Calculated properties

r2SCAN with HSE06 band edges run on orthorhombic ordered Cd0.5Zn0.5S in #26, Al on the Zn site (Al_Zn), in the growth that favours it most finished: formation energy with the Fermi level at midgap = -0.56 eV
r²SCAN run on trigonal Eu3Cu2Zn2P4 (europium copper zinc phosphide) in #164 finished: Eu 5d orbital occupancy per atom = 1.7, Eu 4f orbital occupancy per atom = 6.8, Eu 4f-band center vs. E_F (occupied states) = -0.34 eV, Cu 3d orbital occupancy per atom = 9.7, Cu 3d-band center vs. E_F (occupied states) = -3.56 eV, Zn 3d orbital occupancy per atom = 10
r²SCAN run on rhombohedral TlBe2(BO3)F2 in #155 finished: Frohlich constant for electrons = 4.83, stabilisation energy of the electron polaron = 179 meV, electron effective mass including polaronic renormalisation = 2.2 m₀, Fröhlich electron-phonon coupling parameter for holes = 16.7, mean longitudinal optical phonon energy = 34 meV
HSE run on monoclinic C10H5F5Fe in #11 finished: computed smallest direct gap = 4.93 eV, computed electronic band gap E_g with SOC included = 4.86 eV
r²SCAN run on SrPdPtGa5 in Imm2 finished: color coordinate L* = 85, CIE 1976 a* coordinate = -1, CIELAB b* = 4, CIELAB chroma = 4
r²SCAN run on CuGa5S8 in C2 finished: mean Bader atomic volume of copper = 13.8 Å^3, mean Bader atomic volume of gallium = 12.6 Å^3, mean Bader atomic volume of sulfur = 26.6 Å^3
r²SCAN run on trigonal MgZrPd2Zn2 intermetallic in #164 finished: ε″ (interband, 0.5 eV) = 79, ε″ (interband, 0.75 eV) = 39, ε″ (interband, 1 eV) = 27, ε″ (interband, 1.25 eV) = 23, ε″ (interband, 1.5 eV) = 19, ε″ (interband, 2 eV) = 14
r2SCAN+rVV10 run on monoclinic C12H16Br2 in #14 finished: mean Bader effective charge Q_B of C = -0.02 e, mean Bader effective charge Q_B of H = 0.04 e, mean Bader effective charge Q_B of Br = -0.19 e